{"formula": "GaAl₂P₂Sb", "sg": "#119", "xc": "DFT-PBEsol", "frequency of the lowest Γ-point optical mode (negative values denote imaginary frequencies) [1/cm]": 71.32}
{"formula": "WRu₃", "sg": "#194", "xc": "SevenNet-l3i5 (machine-learned potential)", "frequency of the lowest Γ-point optical mode (negative values denote imaginary frequencies) [1/cm]": 55.95}
{"formula": "Hf₂TaS₃Te₃", "sg": "#156", "xc": "rVV10", "frequency of the lowest Γ-point optical mode (negative values denote imaginary frequencies) [1/cm]": 17.62}
{"formula": "ZnHfN2", "sg": "I-42d", "case": "+0.8% biaxial strain in the (001) plane", "xc": "DFT-r2SCAN", "frequency of the lowest Γ-point optical mode (negative values denote imaginary frequencies) [1/cm]": 139.3, "⟨ε∞⟩": 6.250, "isotropically averaged refractive index n(λ → ∞)": 2.500, "birefringence (ne − no)": 0.040}